DFT results

Q: What does r²SCAN+U give for orthorhombic MnCr2IrO8 [Cmmm]?
A: The on-site magnetic moment m_Mn is 2.72 μB, the on-site magnetic moment m_Cr is 2.05 μB and the on-site magnetic moment m_Ir is -0.65 μB.

Task: estimate the r²SCAN with spin–orbit coupling result for holes in monoclinic LiGa(NH2)4 [P21].
Answer: Seebeck coefficient S at room temperature and doping concentration 1e+18 cm⁻³ 626 uV/K, Seebeck coefficient S at room temperature and doping concentration 1e+19 cm⁻³ 429 uV/K, Seebeck coefficient S at room temperature and doping concentration 1e+20 cm⁻³ 236 uV/K and Seebeck coefficient S at room temperature and doping concentration 1e+21 cm⁻³ 80 uV/K

Q: What does r²SCAN+rVV10 with HSE06 band edges give for a calcium vacancy defect (Vac_Ca) in orthorhombic Ca2MgAs2 [Cmc21] (Wyckoff 4a (0, 0.03, 0), at the chemical potential limit that most favors the defect) (remark: further charges may be stable)?
A: The defect formation energy with E_F halfway between the VBM and CBM is 1.52 eV.

Task: estimate the r²SCAN result for monoclinic Ba3SrN2F2 [Cm].
Answer: elastic constant C46 -4.3 GPa

Q: What does r²SCAN give for orthorhombic YWB4 [Pbam]?
A: The highest polar LO phonon frequency is 837 cm-1.

Task: estimate the r²SCAN shifted to the HSE06 gap result for triclinic Rb6CrF12 [P-1].
Answer: calculated absorption onset relative to the band gap 0.23 eV, lowest photon energy with direct absorption coefficient α_dir ≥ 10 μm⁻¹ 5.06 eV and direct absorption coefficient at 589 nm 0.00 per μm

Q: What does r²SCAN give for ZrPtSi2 [Cmcm]?
A: The ΔH_f is -0.89 eV atom⁻¹.

Q: What does HSE give for Ga substituting for Ge (site 4 of 5) in SnGe5SeTe5 [P1] (1 in 10)?
A: The substitution energy is -0.21 eV.